orthorhombic CuPd3O6 [Cmmm] by r²SCAN+U -> cell volume V 218.6 Å³, number of atoms in the cell 20
ilmenite LiNbO3 by optB88-vdW -> unit-cell volume (hexagonal axes) 340.9 Å³, number of formula units Z 6
full-Heusler Fe2GaV by DFT (PBEsol) -> unit cell volume (16 atoms) 179.8 Å³
rhombohedral TaMoS2Se2 [R3m] by rev-vdW-DF2 -> unit cell volume (hexagonal axes) 354.2 Å³, number of atoms in the cell 18, volume per atom 19.68 Å³
Cd3ZnTe4 [Cm] by DFT (LDA) -> volume of the conventional unit cell 505.0 Å³, number of formula units Z 2
trigonal Li2In [P-3m1] by DFT (r2SCAN) -> unit cell volume 112.9 Å³, number of formula units Z 2
trigonal Cd2ZnS2Te [P3m1] by DFT (LDA) -> cell volume 149.4 Å³, number of formula units Z 1
ZrGeO4 [Pmc21] by DFT (PBE) -> unit-cell volume (Z = 2) 142.4 Å³
tetragonal Ta2NbC3 [I4/mmm] by DFT (r2SCAN) -> conventional cell volume 133.9 Å³, number of atoms in the cell 12
ScIn3AlN5 [Imm2] by DFT (PBEsol) -> cell volume V 282.0 Å³, number of formula units Z 2
cubic CaMn3Ir4O12 [Im-3] by PBE+U -> unit cell volume 446.4 Å³, number of formula units Z 2, volume per atom 11.16 Å³
half-Heusler TiIrAs [F-43m] by DFT (r2SCAN) -> cell volume V 205.9 Å³, number of atoms in the cell 12
cubic V2MoRu [Fm-3m] by WC -> volume of the unit cell (16 atoms) 218.7 Å³
cubic Sc4SbAs3 [Pm-3m] by DFT (PBEsol) -> cell volume (8 atoms) 168.7 Å³, volume per atom 21.09 Å³
orthorhombic RbVSiO4 [Pna21] by PBE+U -> unit cell volume (Z = 4) 486.6 Å³
Sn2Mo2S3Se5 [P3m1] by rev-vdW-DF2 -> unit cell volume 264.4 Å³, number of formula units Z 1
tetragonal GeP by DFT (r2SCAN) -> cell volume V 71.52 Å³, number of formula units Z 2
rhombohedral MgSiS3 [R-3] by MACE-MPA-0 (machine-learned potential) -> volume of the unit cell (hexagonal axes) 539.7 Å³, number of formula units Z 6
trigonal SrB12H12 [P31c] by DFT (r2SCAN) -> unit cell volume (Z = 2) 491.0 Å³
hexagonal HfTaNb2N4 [P-6m2] by DFT (PBE) -> cell volume V 88.42 Å³, number of atoms in the cell 8
cubic MgZrRuRh [F-43m] by DFT (PBEsol) -> conventional cell volume (Z = 4) 252.1 Å³
LiSbO2 [P4mm] by PBE+D3(BJ) -> unit cell volume 55.45 Å³, number of formula units Z 1, volume per atom 13.86 Å³
rhombohedral ZnHfO3 [R3c] by vdW-DF2 -> volume of the conventional unit cell (hexagonal axes, 30 atoms) 375.5 Å³
monoclinic In2GaAl2P2As3 [Pm] by PET-OMAD-S (machine-learned potential) -> unit cell volume 476.2 Å³, number of formula units Z 2
orthorhombic MnLi5 [Cmmm] by HSEsol (remark: not the ground state; doubtful: it relaxed to a cell whose proportions differ from the given one's by over 8%) -> volume of the conventional unit cell 231.1 Å³, number of formula units Z 2
tetragonal In2GeO [I-42d] by DFT (r2SCAN) -> volume of the unit cell (Z = 4) 347.4 Å³
monoclinic Pb2HfRuO6 [C2/m] by DFT (PBEsol) -> unit cell volume 257.1 Å³, number of formula units Z 2
orthorhombic Y4BiS2 [Cmcm] by r²SCAN+rVV10 -> cell volume V (28 atoms) 699.4 Å³
tetragonal Y3Hf5Si5 [P4/mbm] by DFT (r2SCAN) -> unit-cell volume (52 atoms) 1065 Å³
monoclinic Mn5S4Se [Cm] by DFT (PBEsol) (remark: not the ground state) -> unit-cell volume 425.0 Å³, number of atoms in the cell 20, volume per atom 21.25 Å³
monoclinic V33Cr3B16As6 [C2] by DFT (r2SCAN) -> unit cell volume 1261 Å³, number of formula units Z 2
monoclinic CoGe2 [C2/m] by HSE03 -> unit cell volume (12 atoms) 168.9 Å³